Computed values

| crystal | symmetry | functional | crystal density [g/cm3] | energy relative to the most stable decomposition products [meV per atom] | atomization energy per atom [eV atom⁻¹] |
|---|---|---|---|---|---|
| MgZnO2 | Pmc21 | DFT-r2SCAN | 4.28 | 51 | 4.47 |